DFT results

orthorhombic KMnScS3 (Cmcm, orthorhombic) was studied in r2SCAN shifted to the HSE06 gap, where its energy at which direct absorption first reaches 1 per micrometre equals 2.95 eV, its theoretical absorption edge offset above E_g equals 0.16 eV, its energy at which direct absorption first reaches 10 per micrometre equals 3.12 eV, its direct contribution to the absorption coefficient at 589 nm equals 0.00 per μm and its η_max of an ideal 0.5 μm thick solar cell (direct transitions only) equals 5.2 %.